r2SCAN+U gives monoclinic Mn2CuLiO6 [Cm] a theoretical band gap Eg of 1.01 eV.
HSE06 gives tetragonal Ag2RbAsO4 [I-42m] a theoretical band gap Eg of 2.07 eV.